| Compound | Space group | Functional | Remark | Resistivity at 300 K [μΩ cm] |
|---|---|---|---|---|
| Cu₄Ge₂Ti₃ | P6̄2m | PBEsol | doubtful | 93.8 |